## Nb4VW3 (Pmmn)
r2SCAN results
electronic density of states N(EF) with SO coupling: 0.89 per eV per atom
cohesive energy with SOC: 6.61 eV atom⁻¹

## VMoPt4 (P4/mmm)
r2SCAN results
electronic density of states N(EF) with SO coupling: 0.66 per eV per atom

## VWP4 (Cm)
r2SCAN results
electronic density of states N(EF) with SO coupling: 0.32 per eV per atom
cohesive energy with SOC: 4.82 eV atom⁻¹

## ordered Hf0.5Ti2.5N2 (C2/m)
r2SCAN results
electronic density of states N(EF) with SO coupling: 0.51 per eV per atom
cohesive energy with SOC: 6.44 eV atom⁻¹

## Ir2CrAl (I4/mmm)
r2SCAN results
electronic density of states N(EF) with SO coupling: 0.41 per eV per atom
cohesive energy with SOC: 5.57 eV atom⁻¹

## Mg2Pt3Au3 (Pmmm)
r2SCAN results
electronic density of states N(EF) with SO coupling: 0.28 per eV per atom

## Hf3RhPd2Al3 (P-62m)
r2SCAN results
electronic density of states N(EF) with SO coupling: 0.57 per eV per atom

## MnRuSn4 (I4/mcm)
r2SCAN results
electronic density of states N(EF) with SO coupling: 0.11 per eV per atom

## Cs3Np2ZrSe6 (C2/m)
r²SCAN+rVV10 results
electronic density of states N(EF) with SO coupling: 0.33 per eV per atom

## CaLaAuSe3 (P21/m)
r²SCAN+rVV10 results
electronic density of states N(EF) with SO coupling: 0.005 per eV per atom

## Ba6AuGa2N (P21/c)
r2SCAN results
electronic density of states N(EF) with SO coupling: 0.40 per eV per atom

## Ti6IrN4 (Cmcm)
r2SCAN results
electronic density of states N(EF) with SO coupling: 0.50 per eV per atom
cohesive energy with SOC: 6.50 eV atom⁻¹

## Sc3Rh4Bi (R-3m)
r2SCAN results
electronic density of states N(EF) with SO coupling: 0.42 per eV per atom

## La2MgCoSn (P4/mmm)
r2SCAN results
electronic density of states N(EF) with SO coupling: 0.42 per eV per atom

## Sc3PtGa2 (P4/mmm)
r2SCAN results
electronic density of states N(EF) with SO coupling: 0.35 per eV per atom

## HfPt6Zn (P4/mmm)
r2SCAN results
electronic density of states N(EF) with SO coupling: 0.69 per eV per atom
cohesive energy with SOC: 5.57 eV atom⁻¹

## Mg5AgAu2In2 (P4/mbm)
r2SCAN results
electronic density of states N(EF) with SO coupling: 0.32 per eV per atom

## Ti2TaIr3 (Pmma)
r2SCAN results
electronic density of states N(EF) with SO coupling: 0.84 per eV per atom
cohesive energy with SOC: 6.81 eV atom⁻¹

## TiTaC (C2/m)
r2SCAN results
electronic density of states N(EF) with SO coupling: 0.52 per eV per atom
cohesive energy with SOC: 7.28 eV atom⁻¹

## Mg5Sn2 (Cmcm)
r2SCAN results
electronic density of states N(EF) with SO coupling: 0.36 per eV per atom

## MoNi5Pt6 (Immm)
r2SCAN results
electronic density of states N(EF) with SO coupling: 0.73 per eV per atom

## KCuOsBr6 (P312)
r²SCAN+rVV10 results
electronic density of states N(EF) with SO coupling: 0.35 per eV per atom

## Sr3Zn2Sn3 (Cmcm)
r2SCAN results
electronic density of states N(EF) with SO coupling: 0.08 per eV per atom

## HfZr2Pd4P4 (Pm)
r2SCAN results
electronic density of states N(EF) with SO coupling: 0.10 per eV per atom